## Sc$_{3}$Zr [P2$_{1}$/m]
DFT (r2SCAN) results
atomic volume: 24.5 Å³/atom

## Pb$_{2}$SbTaO$_{6}$ [R$\bar{3}$], under an applied pressure of 6 GPa
rev-vdW-DF2 results
atomic volume: 14.4 Å³/atom

## Sr$_{2}$CrCl$_{6}$ [P2$_{1}$/c]
r²SCAN+U+rVV10 results
atomic volume: 24.9 Å³/atom

## Cs2Pb2Te3 [C2/c]
r²SCAN+rVV10 results
atomic volume: 42.6 Å³/atom